Ca3As2 (P63/mmc) was studied in DSH, where its computed Eg equals 2.27 eV.
Within r²SCAN+SOC, Ba3Sr3SnPb2Ge3 (C2) is found to have a computed Eg of 0.00 eV.
Within hybrid DFT (HSE06), Y2Au4ZnSi3 (P-4m2) is found to have a computed Eg of 0.00 eV.
Ba2DyTaO6 (Fm-3m) was studied in hybrid DFT (HSE06) (remark: 4f levels left out), where its computed Eg equals 4.97 eV.